compound	symmetry	case	observed	method	remark	result
ordered ZnSe0.875S0.125	F-43m	Se on the Zn site (SeZn), crystallographic site 16e, x/a = 0.62, y/b = 0.62, z/c = 0.62	-	r²SCAN with HSE06 band edges	further charges may be stable	zero phonon line (hole capture at charge -2) 1.78 eV; relaxation energy (hole capture at charge -2) 0.62 eV; mean phonon energy (hole capture at charge -2) 15 meV; lower bound on the Huang Rhys factor (hole capture at charge -2) 41.7; classical barrier to nonradiative capture (hole capture at charge -2) 0.55 eV; emission peak if radiative (hole capture at charge -2) 1.16 eV
Sc3Ru4Sn	Im-3m	-	-	SCAN	-	formation energy -0.6 eV/atom
Mg4NiZn3	P4/mmm	-	-	SevenNet-l3i5 (machine-learned potential)	doubtful: it relaxed to a cell whose proportions differ from the given one's by over 8%	shear modulus (Hill average) 11.82 GPa; Young's modulus (Hill average) 33.13 GPa; elastic constant C11 72.64 GPa; elastic constant C12 55.34 GPa; elastic constant C13 55.23 GPa; elastic constant C33 53.79 GPa
LaOS	Cmce	-	-	DFT (r2SCAN)	-	electron mass (along c) 0.49 m_e; electron mass (along b) 0.51 m_e; electron mass (along a) 7.8 m_e
Pt4Cu3	R3	-	-	DFT (r2SCAN)	-	nearest neighbours (Pt–Cu) 2.65 Å
Cs2Ga2As2O	C2/m	-	-	hybrid DFT (HSE06)	-	computed band gap 1.7 eV
CrPd5Zn2	Pbam	-	-	DFT (r2SCAN)	-	largest spin moment within a sphere 3.23 μB; best other order less best altermagnet -32 meV per magnetic atom
dimolybdenum nitride	I4_1/amd	-	Mo2N (phase not stated): bulk modulus 301 GPa	DFT (r2SCAN)	-	bulk modulus 320 GPa
Hf3Tc2In	P4/mmm	-	-	DFT (r2SCAN)	-	absorption of a small sphere in water (400 to 700 nm) 7.7 μm²/μm³; absorption of a small sphere in water (700 to 1350 nm) 3.9 μm²/μm³
Sn4BiSb2	R-3m	-	-	r²SCAN+rVV10	-	mean Bader basin volume (Sn) 27.3 Å³; mean Bader basin volume (Bi) 33.7 Å³; mean Bader basin volume (Sb) 32.2 Å³
Ba3MgNb2O9	P-3m1	Ti on Nb's site	-	r²SCAN with HSE06 band edges	-	zero phonon line (electron capture at charge 0) 3.29 eV; relaxation energy (electron capture at charge 0) 1.23 eV; mean phonon energy (electron capture at charge 0) 55 meV; lower bound on the Huang Rhys factor (electron capture at charge 0) 22.6; classical barrier to nonradiative capture (electron capture at charge 0) 0.86 eV; emission peak if radiative (electron capture at charge 0) 2.06 eV
Sr3IrO6	R-3	temperature: 300 K	-	DFT (r2SCAN)	-	median free path (heat carriers) 68 nm; median speed (heat carriers) 2.5 km/s; median lifetime (heat carriers) 26 ps
TaNbIr4Al6	I4/mmm	-	-	PET-OMat-S (machine-learned potential)	-	shear modulus (Hill average) 101.3 GPa; Young's modulus (Hill average) 258.3 GPa; elastic constant C11 311.3 GPa; elastic constant C12 140.1 GPa; elastic constant C13 138.9 GPa; elastic constant C33 266.6 GPa
CaLaN4	C2	-	-	DFT (r2SCAN)	-	interband ε2 (0.5 eV) 59; interband ε2 (0.75 eV) 14; interband ε2 (1 eV) 5.2; interband ε2 (1.25 eV) 2.3; interband ε2 (1.5 eV) 1.3; interband ε2 (2 eV) 0.67
Ag3NiF6	P2_1/c	-	-	r²SCAN+U	-	Curie temperature 138 K; mean field temperature 269 K; Curie Weiss temperature -223 K; magnon bandwidth 140 meV; spin wave stiffness 321 meV Å²; exchange stiffness 0.96 pJ/m
LiSrBi	Pnma	at 300 K	-	r²SCAN+rVV10	-	frequency below which heat is carried in 100 nm grains (50%) 51 cm-1; frequency below which heat is carried in 100 nm grains (90%) 78 cm-1